Er6 I10 Ir1 (P-1, #2)
functional: r2SCAN+rVV10
elastic constant C44: 14.4 GPa
elastic constant C55: 14.0 GPa
elastic constant C66: 14.2 GPa
elastic constant C14: 0.4 GPa
elastic constant C15: -0.1 GPa
elastic constant C16: -0.4 GPa

Mg4W2O9 (C2/c)
functional: r2SCAN+U
elastic constant C44: 70.0 GPa
elastic constant C55: 66.7 GPa
elastic constant C66: 85.2 GPa
elastic constant C15: 4.5 GPa
elastic constant C25: -2.9 GPa
elastic constant C35: -0.5 GPa

Ge2 Sr3 (P4/mbm, #127)
functional: r2SCAN
elastic constant C11: 61.4 GPa
elastic constant C12: 13.4 GPa
elastic constant C13: 28.5 GPa
elastic constant C33: 34.5 GPa
elastic constant C44: 19.6 GPa
elastic constant C66: 29.9 GPa

Si1 Y1 (Pnma, #62)
functional: r2SCAN
elastic constant C44: 65.2 GPa
elastic constant C55: 66.4 GPa
elastic constant C66: 96.1 GPa

C4H6Cl4N2Te (P-1)
functional: r2SCAN+rVV10
elastic constant C44: 5.9 GPa
elastic constant C55: 7.8 GPa
elastic constant C66: 7.9 GPa
elastic constant C14: -0.7 GPa
elastic constant C15: 0.8 GPa
elastic constant C16: 0.5 GPa

CuNiGe2O6 (C2/c)
functional: r2SCAN+U
elastic constant C11: 213 GPa
elastic constant C12: 85.2 GPa
elastic constant C13: 74.6 GPa
elastic constant C22: 185 GPa
elastic constant C23: 108 GPa
elastic constant C33: 268 GPa

HfZrRh2Bi2 (Pm)
functional: r2SCAN
elastic constant C46: 0.0 GPa

La2 Mg1 O12 Ru3 Sr2 (P1, #1)
functional: r2SCAN
elastic constant C11: 237 GPa
elastic constant C12: 138 GPa
elastic constant C13: 97.3 GPa
elastic constant C22: 274 GPa
elastic constant C23: 125 GPa
elastic constant C33: 310 GPa

Mg2Au (P-62m)
functional: r2SCAN
elastic constant C11: 105 GPa
elastic constant C12: 51.0 GPa
elastic constant C13: 63.6 GPa
elastic constant C33: 65.0 GPa
elastic constant C44: 45.2 GPa

Nb1 O8 Sb3 (Pc, #7)
functional: r2SCAN
elastic constant C11: 149 GPa
elastic constant C12: 61.1 GPa
elastic constant C13: 42.7 GPa
elastic constant C22: 204 GPa
elastic constant C23: 28.6 GPa
elastic constant C33: 203 GPa

Te4 Ti2 V1 (Cm, #8)
functional: r2SCAN
elastic constant C44: 37.1 GPa
elastic constant C55: 28.0 GPa
elastic constant C66: 38.5 GPa
elastic constant C15: -12.1 GPa
elastic constant C25: 8.5 GPa
elastic constant C35: 5.5 GPa

Be17 Hf2 (P6_3/mmc, #194)
functional: r2SCAN
elastic constant C11: 346 GPa
elastic constant C12: 37.2 GPa
elastic constant C13: 16.3 GPa
elastic constant C33: 370 GPa
elastic constant C44: 153 GPa

SrMo(PO4)2 (P-1)
functional: r2SCAN+U
elastic constant C11: 101 GPa
elastic constant C12: 35.2 GPa
elastic constant C13: 31.4 GPa
elastic constant C22: 103 GPa
elastic constant C23: 41.0 GPa
elastic constant C33: 97.7 GPa

C18H18Eu2N2O22 (P-1, #2)
functional: r2SCAN+rVV10
elastic constant C45: 7.9 GPa
elastic constant C46: -4.6 GPa
elastic constant C56: -0.8 GPa

Au3 La2 Rh2 (C2/m, #12)
functional: r2SCAN
elastic constant C44: 35.1 GPa
elastic constant C55: 38.4 GPa
elastic constant C66: 32.4 GPa
elastic constant C15: -3.0 GPa
elastic constant C25: 10.8 GPa
elastic constant C35: -7.3 GPa

Ba3 Cu2 Ga3 (C2/m, #12)
functional: r2SCAN
elastic constant C46: -3.0 GPa

HfPd5P (P4/mmm)
functional: r2SCAN
elastic constant C11: 236 GPa
elastic constant C12: 173 GPa
elastic constant C13: 145 GPa
elastic constant C33: 267 GPa
elastic constant C44: 56.6 GPa
elastic constant C66: 92.7 GPa

Ge(SO3)2 (P21/c)
functional: r2SCAN
elastic constant C46: 8.3 GPa

C8H18N2NiP2S2 (P2_1/c, #14)
functional: r2SCAN+rVV10
elastic constant C11: 22.7 GPa
elastic constant C12: 7.0 GPa
elastic constant C13: 8.5 GPa
elastic constant C22: 14.6 GPa
elastic constant C23: 6.1 GPa
elastic constant C33: 19.1 GPa

Bi2 F1 O4 Y1 (P4/mmm, #123)
functional: r2SCAN
remark: elastically unstable
elastic constant C11: 191 GPa
elastic constant C12: 98.3 GPa
elastic constant C13: 36.2 GPa
elastic constant C33: 151 GPa
elastic constant C44: -42.4 GPa
elastic constant C66: 90.9 GPa

Ag2MgFeF7 (Imma)
functional: r2SCAN+U
elastic constant C44: 33.0 GPa
elastic constant C55: 27.5 GPa
elastic constant C66: 24.3 GPa

Ag1 Mo1 O6 Te1 (P-31c, #163)
functional: r2SCAN
elastic constant C11: 214 GPa
elastic constant C12: 151 GPa
elastic constant C13: 29.7 GPa
elastic constant C33: 62.5 GPa
elastic constant C44: 8.7 GPa
elastic constant C15: -0.1 GPa

C9 Fe4 Y7 (C2/m, #12)
functional: r2SCAN
elastic constant C46: -8.9 GPa

TaP2 (C2/m)
functional: r2SCAN
elastic constant C44: 149 GPa
elastic constant C55: 119 GPa
elastic constant C66: 107 GPa
elastic constant C15: -4.7 GPa
elastic constant C25: 17.7 GPa
elastic constant C35: -2.1 GPa

FeWO3F2 (Cmcm)
functional: r2SCAN+U
elastic constant C11: 276 GPa
elastic constant C12: 66.7 GPa
elastic constant C13: 63.8 GPa
elastic constant C22: 147 GPa
elastic constant C23: 83.5 GPa
elastic constant C33: 112 GPa

Co2 Cr1 Mn5 (I4/mmm, #139)
functional: r2SCAN
elastic constant C11: 177 GPa
elastic constant C12: 52.4 GPa
elastic constant C13: 90.4 GPa
elastic constant C33: 160 GPa
elastic constant C44: 128 GPa
elastic constant C66: 101 GPa

W3MoSe4S4 (P3m1)
functional: r2SCAN+rVV10 and r2SCAN
elastic constant C11: 225 GPa
elastic constant C12: 51.0 GPa
elastic constant C13: 10.8 GPa
elastic constant C33: 48.4 GPa
elastic constant C44: 15.7 GPa
elastic constant C14: -0.1 GPa

Ca2 O6 Sn1 Zr1 (R3, #146)
functional: r2SCAN
elastic constant C15: -1.5 GPa

Er3 Ni1 Si3 (C2/m, #12)
functional: r2SCAN
elastic constant C11: 207 GPa
elastic constant C12: 62.5 GPa
elastic constant C13: 44.6 GPa
elastic constant C22: 200 GPa
elastic constant C23: 69.8 GPa
elastic constant C33: 200 GPa

Bi1 Y2 (P4/nmm, #129)
functional: r2SCAN+rVV10
elastic constant C11: 94.9 GPa
elastic constant C12: 45.1 GPa
elastic constant C13: 32.0 GPa
elastic constant C33: 140 GPa
elastic constant C44: 32.2 GPa
elastic constant C66: 48.4 GPa

Mn2 O7 Sr4 (P2_1/c, #14)
functional: r2SCAN+U
elastic constant C11: 219 GPa
elastic constant C12: 65.7 GPa
elastic constant C13: 72.9 GPa
elastic constant C22: 165 GPa
elastic constant C23: 63.3 GPa
elastic constant C33: 180 GPa

Sr3LaAg4 (P4/mmm)
functional: r2SCAN
elastic constant C11: 54.1 GPa
elastic constant C12: 26.4 GPa
elastic constant C13: 24.3 GPa
elastic constant C33: 56.5 GPa
elastic constant C44: 15.9 GPa
elastic constant C66: 19.9 GPa